Computed values

[PBEsol+DMFT] PdNiSn2(10-10) surface (space group P-3m1), 3.5 Å film: electronic heat capacity coefficient γ = 8.628 mJ/(mol K²)
[PBEsol+DMFT] VZrS3Se (space group Cm): electronic heat capacity coefficient γ = 29.358 mJ/(mol K²)
[r²SCAN] CaIn2TiO6 (space group R3): vibrational entropy (50 K) = 11 J/(mol K), vibrational entropy (100 K) = 45 J/(mol K), vibrational entropy (200 K) = 125 J/(mol K), vibrational entropy (298 K) = 196 J/(mol K), vibrational entropy (600 K) = 348 J/(mol K), vibrational entropy (1000 K) = 470 J/(mol K)
[r²SCAN] CeY2S3 (space group Immm): energy above hull = 14 meV/atom, cohesive energy = 5.80 eV/atom, states at Fermi level = 0.61 per eV per atom, unenhanced Sommerfeld coefficient = 8.64 mJ/(mol K²), density = 5.18 g/cm³
[r²SCAN] InGa14Bi (space group Amm2): energy above hull = 137 meV/atom, cohesive energy = 2.65 eV/atom, states at Fermi level = 0.40 per eV per atom, unenhanced Sommerfeld coefficient = 15.2 mJ/(mol K²), density = 6.67 g/cm³, formation energy with spin-orbit coupling = 0.130 eV/atom
[PBEsol+DMFT] Cr3C2(0001) surface (space group R-3c), 4.5 Å film: electronic heat capacity coefficient γ = 41.150 mJ/(mol K²)
[r²SCAN] ordered CoGa0.5Al0.5 (space group P4/mmm): lowest optical phonon at the zone centre (negative if imaginary) = 201.7 cm⁻¹, mean linear thermal expansion coefficient at 300 K = 9.647 10⁻⁶/K, mean Grüneisen parameter at 300 K = 1.772, heat capacity at constant pressure at 300 K = 45.58 J/(mol K), entropy at 298.15 K = 48.26 J/(mol K)
[r2SCAN+rVV10] ZnIn4P4S (space group R3m): vibrational entropy (50 K) = 44 J/(mol K), vibrational entropy (100 K) = 115 J/(mol K), vibrational entropy (200 K) = 233 J/(mol K), vibrational entropy (298 K) = 319 J/(mol K), vibrational entropy (600 K) = 484 J/(mol K), vibrational entropy (1000 K) = 609 J/(mol K)
[r²SCAN] La6Mg4Pd13 (space group Im-3m): energy above hull = 3 meV/atom, cohesive energy = 4.46 eV/atom, states at Fermi level = 0.32 per eV per atom, unenhanced Sommerfeld coefficient = 17.5 mJ/(mol K²), density = 8.05 g/cm³
[r²SCAN] Y2Co3Si5 (space group Ibam): energy above hull = 0.0 meV/atom, cohesive energy = 5.28 eV/atom, states at Fermi level = 0.46 per eV per atom, unenhanced Sommerfeld coefficient = 10.8 mJ/(mol K²), density = 5.60 g/cm³
[r²SCAN] EuPtH6 (space group R-3m): energy above hull = 0.0 meV/atom, cohesive energy = 3.23 eV/atom, states at Fermi level = 0.04 per eV per atom, unenhanced Sommerfeld coefficient = 0.72 mJ/(mol K²), density = 7.36 g/cm³, formation energy with spin-orbit coupling = -0.498 eV/atom
[PBEsol+DMFT] ScNiZnAl (space group Imm2): electronic heat capacity coefficient γ = 4.988 mJ/(mol K²)
[r²SCAN] Sr2NiRhIn4 (space group Amm2): energy above hull = 27 meV/atom, cohesive energy = 3.42 eV/atom, states at Fermi level = 0.47 per eV per atom, unenhanced Sommerfeld coefficient = 8.96 mJ/(mol K²), density = 6.94 g/cm³
[r²SCAN] Ta4FeGa (space group P4/mcc): energy above hull = 25 meV/atom, cohesive energy = 6.72 eV/atom, states at Fermi level = 0.63 per eV per atom, unenhanced Sommerfeld coefficient = 8.82 mJ/(mol K²), density = 14.35 g/cm³, formation energy with spin-orbit coupling = -0.172 eV/atom
[r²SCAN] ZrCuGa (space group Imm2): energy above hull = 7 meV/atom, cohesive energy = 4.65 eV/atom, states at Fermi level = 0.54 per eV per atom, unenhanced Sommerfeld coefficient = 3.84 mJ/(mol K²), density = 7.59 g/cm³
[r²SCAN] Y6Pt2N (space group P21/c): energy above hull = 24 meV/atom, cohesive energy = 5.62 eV/atom, states at Fermi level = 1.00 per eV per atom, unenhanced Sommerfeld coefficient = 21.24 mJ/(mol K²), density = 7.18 g/cm³, formation energy with spin-orbit coupling = -1.078 eV/atom
[PBEsol+DMFT] NaRuFeP2 (space group F222), F222 order: electronic heat capacity coefficient γ = 8.620 mJ/(mol K²)
[r²SCAN] V3Mo2Cr2 (space group C2/m): energy above hull = 87 meV/atom, cohesive energy = 4.61 eV/atom, states at Fermi level = 0.78 per eV per atom, unenhanced Sommerfeld coefficient = 12.81 mJ/(mol K²), density = 7.74 g/cm³
[r²SCAN] Nb2FeGe2 (space group C2/m): energy above hull = 132 meV/atom, cohesive energy = 5.33 eV/atom, states at Fermi level = 0.42 per eV per atom, unenhanced Sommerfeld coefficient = 4.95 mJ/(mol K²), density = 8.33 g/cm³
[r²SCAN] Ca3Ga2Si4 (space group C2/m): energy above hull = 30 meV/atom, cohesive energy = 3.87 eV/atom, states at Fermi level = 0.33 per eV per atom, unenhanced Sommerfeld coefficient = 7.11 mJ/(mol K²), density = 3.27 g/cm³
[r²SCAN] SrNi3Sn2 (space group C2/m): energy above hull = 71 meV/atom, cohesive energy = 4.00 eV/atom, states at Fermi level = 0.61 per eV per atom, unenhanced Sommerfeld coefficient = 8.58 mJ/(mol K²), density = 6.99 g/cm³, formation energy with spin-orbit coupling = -0.284 eV/atom
[PBEsol+DMFT] Nb4CN3 (space group P2/m): electronic heat capacity coefficient γ = 6.960 mJ/(mol K²)
[r²SCAN] ZnSc2GeO6 (space group R3): isochoric heat capacity (50 K) = 21 J/(mol K), isochoric heat capacity (100 K) = 66 J/(mol K), isochoric heat capacity (200 K) = 145 J/(mol K), isochoric heat capacity (298 K) = 188 J/(mol K), isochoric heat capacity (600 K) = 231 J/(mol K), isochoric heat capacity (1000 K) = 242 J/(mol K)
[r²SCAN] ZrCuAs2 (space group I4/mmm): energy above hull = 106 meV/atom, cohesive energy = 4.45 eV/atom, states at Fermi level = 0.32 per eV per atom, unenhanced Sommerfeld coefficient = 3.04 mJ/(mol K²), density = 7.44 g/cm³